Computed values

- La2Er2In3Al (Fmm2, no. 42): DFT (r2SCAN) (remark: 4f moments left out) net moment 0.00 μB per formula unit
- Mg2PtAu (P4/mmm, no. 123): DFT (r2SCAN) net moment 0.00 μB per formula unit
- Mo2Ag3Co3 (Amm2, no. 38): DFT (r2SCAN) (remark: another spin order may be lower) net moment 4.76 μB per formula unit
- La3Cr5SiO14 (P3, no. 143): PBE+U (remark: another spin order may be lower) net moment 15.00 μB per formula unit
- Rb3AuO2 (P4_2/mnm, no. 136): r²SCAN+rVV10 net moment 0.00 μB per formula unit
- Fe3CoGa (R-3m): DFT (r2SCAN) net moment 9.22 μB per formula unit
- Ti4Pd20AgAu11In4 (P-1, no. 2): DFT (r2SCAN) net moment 0.00 μB per formula unit
- InRuO3 (R32, no. 155): DFT (r2SCAN) net moment 0.00 μB per formula unit
- Cr2Mo2FeCoB4 (P2/m, no. 10): DFT-PBEsol (remark: another spin order may be lower) net moment 2.12 μB per formula unit
- Zn4In3GaAs4Te4 (P1, no. 1): r²SCAN+rVV10 net moment 0.00 μB per formula unit
- MnB4 (P2_1/c, no. 14): HSEsol (remark: in its own antiferromagnetic order) net moment 0.00 μB per formula unit
- Fe3Pt4In (Pmmm): rMGGAC (remark: doubtful; another spin order may be lower) net moment 3.00 μB per formula unit
- Cr2BrCl4F (P1, no. 1): r²SCAN+rVV10 (remark: the magnetic order is undecided) net moment 6.0 μB per formula unit
- Li2S (P-62m): DFT (r2SCAN) net moment 0.00 μB per formula unit
- LiPd2 (Fd-3m, no. 227): DFT-PBEsol net moment 0.00 μB per formula unit
- Ag8Hg3Ge4OsTe8S8 (P1, no. 1): r²SCANh net moment 0.00 μB per formula unit
- ThIr3B2 (P6/mmm, no. 191): DFT (r2SCAN) net moment 0.00 μB per formula unit
- Sr5ZnNb36O96 (Pm, no. 6): DFT (r2SCAN) net moment 0.00 μB per formula unit
- LiBiSb2 (P4/nmm, no. 129): r²SCAN+rVV10 net moment 0.00 μB per formula unit
- TiPtCo2 (P2_1/m, no. 11): DFT (LDA) (remark: another spin order may be lower) net moment 1.87 μB per formula unit
- RbTl3Pa2Se6 (C2/m): r²SCAN+rVV10 net moment 0.00 μB per formula unit
- GeVF5 (C2/c, no. 15): r²SCAN+U (remark: the magnetic order is undecided) net moment 2.00 μB per formula unit
- Ac2CoReO6 (P2_1/c, no. 14): DFT (r2SCAN) net moment 0.00 μB per formula unit
- NaCaSbO4 (P4122): DFT (r2SCAN) net moment 0.00 μB per formula unit